Computed values

According to r²SCAN, Ti₈PdAu₃ (space group P4/mmm, tetragonal) has a perceptual lightness L* of 82, an a* value of -3, a CIELAB yellow-blue coordinate b* of 2 and a CIELAB chroma of 3.
At the HSE06 + spin-orbit coupling level, Ge/Si0.1875Ge0.8125 on Si(110) shows a CBO (Si₀.₁₈₇₅Ge₀.₈₁₂₅ relative to Ge) of -0.00990 eV, a VBO (Ge relative to Si₀.₁₈₇₅Ge₀.₈₁₂₅) of 0.218 eV, a calculated band gap of Ge of 0.173 eV and a calculated band gap of Si₀.₁₈₇₅Ge₀.₈₁₂₅ of 0.381 eV.